Formula  Symmetry  System  Method  Result  expt.
TiTa3B8  P6/mmm  -  first-order quasi-harmonic phonons in HSE06 (with r²SCAN's k-mesh correction)  coefficient of linear thermal expansion α_L at 300 K, averaged over directions (HSE06 hybrid functional) 5.9 10⁻⁶/K; HSE06 mean CLTE, 300 K to 1000 K 7.55 10⁻⁶/K; mode-averaged Gruneisen parameter ⟨γ⟩ from HSE06 at T = 300 K 1.78; HSE06 thermal pressure coefficient at 300 K 5.29 MPa/K; HSE06 bulk modulus (Reuss average) at 300 K 297.4 GPa; C_p(300 K) from HSE06 194 J/(mol K)  -
tetragonal sodium borohydride (NaBH4)  P4₂/nmc, No. 137  -  r²SCAN  phonon contribution to the entropy (T = 50 K) 6.0 J/(mol K); phonon contribution to the entropy (T = 100 K) 23.4 J/(mol K); phonon contribution to the entropy (T = 200 K) 57.0 J/(mol K); phonon contribution to the entropy (T = 298 K) 83.4 J/(mol K); phonon contribution to the entropy (T = 600 K) 141.6 J/(mol K); phonon contribution to the entropy (T = 1000 K) 197.4 J/(mol K)  NaBH4 (Fm-3m): standard entropy = 101.3 J/(mol K) (298 K)
orthorhombic V₁₂AuGe₃  Pmmm, No. 47  -  r²SCAN  E above hull 7 meV per atom; cohesive energy 4.76 eV atom⁻¹; total DOS at the Fermi energy 0.94 per eV per atom; unrenormalised electronic heat capacity coefficient 35.4 mJ/(mol K²); calculated density 7.78 g/cm³; formation enthalpy with spin-orbit coupling -0.323 eV atom⁻¹  -
hexagonal RhSn  P6₃/mmc, No. 194  -  PBEsol+DMFT  electronic specific heat coefficient 1.660 mJ/(mol K²)  -
Mg13Ga2  P-1  -  r²SCAN  E above hull 60 meV per atom; cohesive energy 1.87 eV atom⁻¹; total DOS at the Fermi energy 0.36 per eV per atom; unrenormalised electronic heat capacity coefficient 12.8 mJ/(mol K²); calculated density 2.30 g/cm³  -
monoclinic Li(NH₃)B₃H₈  Cc, No. 9  -  r²SCAN+rVV10  phonon contribution to the entropy (T = 50 K) 21 J/(mol K); phonon contribution to the entropy (T = 100 K) 58 J/(mol K); phonon contribution to the entropy (T = 200 K) 120 J/(mol K); phonon contribution to the entropy (T = 298 K) 174 J/(mol K); phonon contribution to the entropy (T = 600 K) 314 J/(mol K); phonon contribution to the entropy (T = 1000 K) 453 J/(mol K)  -
monoclinic ZnFeSi₂O₆  C2/c, No. 15  -  r²SCAN+U  constant-volume heat capacity at 50 K 23 J/(mol K); constant-volume heat capacity at 100 K 67 J/(mol K); constant-volume heat capacity at 200 K 130 J/(mol K); constant-volume heat capacity at 298 K 168 J/(mol K); constant-volume heat capacity at 600 K 219 J/(mol K); constant-volume heat capacity at 1000 K 237 J/(mol K)  -
monoclinic Ti₅Ge  P2₁/m, No. 11  -  PET-OMat, harmonic, at constant volume, on a structure that the potential relaxed and DFT didn't  harmonic heat capacity at 298 K by a learned potential 140.4 J/(mol K)  -
monoclinic VMnFe₄  P2/c, No. 13  -  r²SCAN  E above hull 119 meV per atom; cohesive energy 4.40 eV atom⁻¹; total DOS at the Fermi energy 0.64 per eV per atom; unrenormalised electronic heat capacity coefficient 9.00 mJ/(mol K²); calculated density 7.44 g/cm³  -
LaMgIrIn3  Pmma  -  r²SCAN  E above hull 0.0 meV per atom; cohesive energy 3.93 eV atom⁻¹; total DOS at the Fermi energy 0.41 per eV per atom; unrenormalised electronic heat capacity coefficient 5.88 mJ/(mol K²); calculated density 8.44 g/cm³; formation enthalpy with spin-orbit coupling -0.605 eV atom⁻¹  -
tetragonal NbAu₈  I4/mmm, No. 139  -  PBEsol+DMFT  electronic specific heat coefficient 15.057 mJ/(mol K²)  -
Y3PdIn2Al3  P-62m  -  PBEsol+DMFT  electronic specific heat coefficient 7.101 mJ/(mol K²)  -
hexagonal Ru₉Co  P6̄m2, No. 187  -  PBEsol+DMFT  electronic specific heat coefficient 32.49 mJ/(mol K²)  -
BaPtTeO6  P312  -  r²SCAN  phonon contribution to the entropy (T = 50 K) 18.9 J/(mol K); phonon contribution to the entropy (T = 100 K) 54.9 J/(mol K); phonon contribution to the entropy (T = 200 K) 124.2 J/(mol K); phonon contribution to the entropy (T = 298 K) 183.6 J/(mol K); phonon contribution to the entropy (T = 600 K) 315.9 J/(mol K); phonon contribution to the entropy (T = 1000 K) 424.8 J/(mol K)  -
hexagonal Y₅Sb₄  P6₃/mcm, No. 193  -  r²SCAN+rVV10  E above hull 117 meV per atom; cohesive energy 4.82 eV atom⁻¹; total DOS at the Fermi energy 0.72 per eV per atom; unrenormalised electronic heat capacity coefficient 15.21 mJ/(mol K²); calculated density 6.43 g/cm³; formation enthalpy with spin-orbit coupling -1.160 eV atom⁻¹  -
rhombohedral ScMoO₂  R3̄m, No. 166  -  PBEsol+DMFT  electronic specific heat coefficient 6.944 mJ/(mol K²)  -
trigonal TaNb₂Si₃C₆  P3m1, No. 156  -  PBEsol+DMFT  electronic specific heat coefficient 9.42 mJ/(mol K²)  -
orthorhombic Ca₃MnN₄  Pnma, No. 62  -  r²SCAN  E above hull 31 meV per atom; cohesive energy 4.51 eV atom⁻¹; total DOS at the Fermi energy 0.27 per eV per atom; unrenormalised electronic heat capacity coefficient 5.04 mJ/(mol K²); calculated density 3.59 g/cm³  -
PdAu3Sn6  P3m1  -  PBEsol+DMFT  electronic specific heat coefficient 8.95 mJ/(mol K²)  -
tetragonal SrBr₂ (strontium bromide)  P4/n, No. 85  -  r²SCAN+rVV10  constant-volume heat capacity at 50 K 40.8 J/(mol K); constant-volume heat capacity at 100 K 62.7 J/(mol K); constant-volume heat capacity at 200 K 71.4 J/(mol K); constant-volume heat capacity at 298 K 73.2 J/(mol K); constant-volume heat capacity at 600 K 74.4 J/(mol K); constant-volume heat capacity at 1000 K 74.7 J/(mol K)  heat capacity = 75.3 J/(mol K) (298 K)
monoclinic BiCu₂O₃  C2/m, No. 12  -  r²SCAN+U  E above hull 97 meV per atom; total DOS at the Fermi energy 0.04 per eV per atom; unrenormalised electronic heat capacity coefficient 0.54 mJ/(mol K²); calculated density 7.98 g/cm³; formation enthalpy with spin-orbit coupling -0.831 eV atom⁻¹  -
orthorhombic SrAu₂Ga  Pnma, No. 62  -  r²SCAN  E above hull 30 meV per atom; cohesive energy 3.54 eV atom⁻¹; total DOS at the Fermi energy 0.23 per eV per atom; unrenormalised electronic heat capacity coefficient 2.20 mJ/(mol K²); calculated density 10.33 g/cm³; formation enthalpy with spin-orbit coupling -0.675 eV atom⁻¹  -
monoclinic PtCoSn  C2/m, No. 12  in the unit cell of PtCoGa  PBEsol+DMFT  electronic specific heat coefficient 9.087 mJ/(mol K²)  -
La3SnN  Pm-3m  -  r²SCAN, harmonic, at constant volume  lattice specific heat at 298 K in the harmonic approximation (r2SCAN) 119.0 J/(mol K)  -